Calculated properties

triclinic Pd13Ge2 [#2] / r²SCAN / C11 228 GPa / C12 140 GPa / C13 137 GPa / C22 220 GPa / C23 157 GPa / C33 193 GPa